DFT results

compound	symmetry	method	mean formation energy of a set of vacancies [eV]
orthorhombic Y2Rh2Al	Immm	r²SCAN	1.86
trigonal Cu2Al3	P-3m1	r²SCAN	0.36
monoclinic Ca3Zn2Ga	C2/c	r²SCAN	1.19